Calculated properties

Sc$_5$GeTe$_4$ in I4/m
functional: r2SCAN+rVV10
cell volume (20 atoms): 487.8 Å³
volume per atom: 24.39 Å³

CuAu-I-type platinum manganese
functional: r²SCAN
cell volume: 29.38 Å³
number of atoms in the cell: 2

PdMoHf$_2$ in Fm$\bar{3}$m
functional: PET-OMat-S (machine-learned potential)
cell volume (Z = 4): 288.8 Å³
volume per atom: 18.05 Å³

Sr2SnTiO6 in Amm2
functional: GGA-PBEsol
cell volume (Z = 2): 260.9 Å³

Si$_2$B$_2$O$_7$ in C2
functional: r²SCAN
cell volume (Z = 2): 245.3 Å³
volume per atom: 11.15 Å³

Ga$_2$RaH$_6$ in R3m
functional: r2SCAN+SOC
cell volume (hexagonal axes): 476.8 Å³
number of formula units Z: 3

rock-salt sodium chloride in Fm$\bar{3}$m
functional: r2SCAN+rVV10
cell volume (8 atoms): 169.4 Å³

NH$_4$PO$_2$F$_2$ in Pnma
functional: r2SCAN+rVV10
cell volume (Z = 4): 383.6 Å³
volume per atom: 9.590 Å³

MgCd3Zn2S6 in P3m1
functional: GGA-PBEsol
cell volume: 270.1 Å³
number of formula units Z: 1
volume per atom: 22.51 Å³

TaAu$_2$F$_3$ in R$\bar{3}$m
functional: r²SCAN
cell volume (hexagonal axes): 742.7 Å³
number of formula units Z: 6
volume per atom: 20.63 Å³

Sr$_3$S$_2$Te in P$\bar{3}$m1
functional: PET-OMAD-S (machine-learned potential)
cell volume: 176.6 Å³
number of atoms in the cell: 6
volume per atom: 29.44 Å³

AlGaZn$_2$La in Imm2
functional: r²SCAN
cell volume (10 atoms): 196.3 Å³

AgKO$_2$ in Cmcm
functional: r²SCAN
cell volume: 298.9 Å³
number of formula units Z: 4

Ir$_3$Se$_2$Te$_4$ in C2/m
functional: r²SCAN
cell volume: 407.1 Å³
number of formula units Z: 2

Hg$_2$PbI$_3$Cl$_3$ in R3
functional: r2SCAN+rVV10
cell volume (hexagonal axes, Z = 3): 868.3 Å³

CdNaAsO$_4$ in I$\bar{4}$
functional: SevenNet-0 (machine-learned potential)
cell volume: 241.6 Å³
number of atoms in the cell: 14

Mn$_3$Li$_2$Si$_2$O$_8$ in P1
functional: r2SCAN+U
cell volume: 557.6 Å³
number of formula units Z: 3
volume per atom: 12.39 Å³

NaKO in P4/nmm
functional: LDA
cell volume (6 atoms): 91.27 Å³
volume per atom: 15.21 Å³

C$_9$H$_7$NaO$_7$ in P$\bar{1}$
functional: r2SCAN+rVV10
cell volume (Z = 2): 458.4 Å³

β-vanadyl phosphate
functional: r2SCAN+rVV10
cell volume: 323.4 Å³
number of atoms in the cell: 28

LaCaSb in I4/mmm
functional: r2SCAN+rVV10
cell volume (12 atoms): 382.3 Å³

KRbLaYTeS3 in Pm
functional: r2SCAN+rVV10
cell volume (8 atoms): 243.3 Å³

NbFeCaPbO$_6$ in F$\bar{4}$3m
functional: r²SCAN
cell volume (Z = 4): 498.5 Å³
volume per atom: 12.46 Å³

Mo3ZnSi5 in P3221
functional: r²SCAN
cell volume: 366.1 Å³
number of atoms in the cell: 27
volume per atom: 13.56 Å³